First-principles data

Q: What does PBEsol+DMFT give for ScRuCo2C in P4/mmm (+2% biaxial strain in the (001) plane)?
A: The largest lasting moment of a d shell in the paramagnet is 0.385 μB, the largest instantaneous moment of a d shell is 1.488 μB and the mass enhancement of the quasiparticles is 1.773.

Q: What does PBEsol+DMFT give for orthorhombic titania in #59?
A: The largest lasting moment of a d shell in the paramagnet is 0.025 μB and the largest instantaneous moment of a d shell is 1.179 μB.

Q: What does PBEsol+DMFT give for orthorhombic Al3Ru2Zn in #65?
A: The largest lasting moment of a d shell in the paramagnet is 0.093 μB, the largest instantaneous moment of a d shell is 1.364 μB and the mass enhancement of the quasiparticles is 1.101.

Task: estimate the PBEsol+DMFT result for tetragonal gadolinium cuprate in #139 (-0.8% [100] uniaxial strain).
Answer: largest lasting moment of a d shell in the paramagnet 0.221 μB, largest instantaneous moment of a d shell 0.787 μB and mass enhancement of the quasiparticles 1.936

Task: estimate the PBEsol+DMFT result for 1T-chromium ditelluride (lattice fixed to that of NbTe2).
Answer: largest lasting moment of a d shell in the paramagnet 3.077 μB and largest instantaneous moment of a d shell 3.352 μB

Task: estimate the PBEsol+DMFT result for cubic MnRh2S4 in #227.
Answer: largest lasting moment of a d shell in the paramagnet 4.685 μB and largest instantaneous moment of a d shell 4.723 μB

Q: What does PBEsol+DMFT give for rhombohedral FeLa3MnO14Sb3 in #166?
A: The largest lasting moment of a d shell in the paramagnet is 4.835 μB and the largest instantaneous moment of a d shell is 4.851 μB.

Q: What does PBEsol+DMFT give for rhombohedral F6NiSb in #148 (P = 1.5 GPa)?
A: The largest lasting moment of a d shell in the paramagnet is 1.899 μB and the largest instantaneous moment of a d shell is 1.931 μB.